{"compound": "Sn2GeSi5", "space_group": "Cm", "method": "GFN1-xTB (tight binding)", "unit-cell volume (16 atoms) [Å³]": 388.7, "volume per atom [Å³]": 24.30}
{"compound": "GaN", "method": "PET-OMAD-S+D3(BJ) (machine-learned potential)", "unit-cell volume [Å³]": 44.75, "number of atoms in the cell": 4, "volume per atom [Å³]": 11.19}
{"compound": "BaLiN", "space_group": "P4_2/mmc, #131", "method": "DFT (LDA)", "unit-cell volume [Å³]": 117.2, "number of formula units Z": 2, "volume per atom [Å³]": 19.53}
{"compound": "RuCrBa2O6", "space_group": "Fm-3m, #225", "method": "r²SCAN+rVV10", "unit-cell volume [Å³]": 496.8, "number of atoms in the cell": 40}
{"compound": "Ge2Sb2Te5", "space_group": "Cm, #8", "method": "SevenNet-l3i5 (machine-learned potential)", "unit-cell volume [Å³]": 580.3, "number of formula units Z": 2}
{"compound": "ordered Hg0.5Cd0.25Zn0.25S", "space_group": "I-42m, #121", "method": "DFT-r2SCAN", "unit-cell volume [Å³]": 385.1, "number of atoms in the cell": 16, "volume per atom [Å³]": 24.07}
{"compound": "Zr2Hf2Se3S2Te3", "space_group": "Pm, #6", "method": "DFT (LDA)", "unit-cell volume [Å³]": 300.5, "number of formula units Z": 1}
{"compound": "AgPtO2", "space_group": "P2/m, #10", "method": "DFT-PBEsol", "unit-cell volume (8 atoms) [Å³]": 106.8}